DFT results

titanium manganese arsenide TiMnAs (No. 189), ↑↑ spin arrangement by v2-sregTM → spin polarisation near the Fermi level 26.89 %, largest spin moment on one atom 0.739 μB
PdAl (P213), V substituting for Pd, 3.12% V by HSE → spin polarisation near the Fermi level 5.43 %, net spin moment of the cell 3.345 μB, largest spin moment on one atom 2.648 μB
Fe-Rh-Al compound FeRh2Al8 (No. 71), (001)-oriented surface, film thickness 5.3 Å by r²SCAN (remark: not the ground state; doubtful) → spin polarisation near the Fermi level -9.57 %
YbCoIn5 (P4/mmm), neutral Co interstitial, 28-atom cell by r2SCAN+rVV10 → spin polarisation near the Fermi level -3.56 %, largest spin moment on one atom 1.662 μB